DFT results

r²SCAN gives In2Fe3La5 (space group No. 199) a N(EF) of 0.82 per eV per atom.
MACE-MPA-0 (machine-learned potential) predicts that Cu3Mg2As (space group No. 166) has a wavenumber of the lowest-lying optical phonon at the Brillouin zone centre (negative if imaginary) of 75.00 cm-1.
r²SCAN gives K3TbGe3O10H2 (space group No. 62) an average Bader volume of K of 20.6 Å3, an average Bader volume of Tb of 14.1 Å3, an average Bader volume of Ge of 8.1 Å3, an average Bader volume of O of 17.8 Å3 and an average Bader volume of H of 1.5 Å3.
r²SCAN gives RhNi3La2 (space group No. 166) (remark: metallic, and in good metals electrons carry most of the heat) a bulk/shear modulus ratio of 4.01, a longitudinal wave velocity of 4.16 km s⁻¹, a transverse acoustic velocity of 1.80 km s⁻¹, a Debye-averaged speed of sound of 2.03 km s⁻¹, a Debye temp. of 236 K and an amorphous limit of the lattice thermal conductivity of 0.66 W m-1 K-1.
r²SCAN predicts that Ga3Al7 (space group C2/m) has an average Bader volume of Ga of 19.7 Å3 and an average Bader volume of Al of 14.7 Å3.
PBEsol gives In2Pt2CdMg (space group No. 115) (+2% biaxial strain in (001), no Poisson relaxation) a wavenumber of the lowest-lying optical phonon at the Brillouin zone centre (negative if imaginary) of 70.33 cm-1.
rVV10 predicts that Ga4Sn3GeSe4 (space group Cm) has a V/N of 29 Å³ per atom.
HSE06+SOC gives holes in Ba2La(CO3)3F (space group P21/m) a thermopower S with 1e+18 carriers/cm³ at 300 K of 606 uV/K, a thermopower S with 1e+19 carriers/cm³ at 300 K of 408 uV/K, a thermopower S with 1e+20 carriers/cm³ at 300 K of 210 uV/K and a thermopower S with 1e+21 carriers/cm³ at 300 K of 42 uV/K.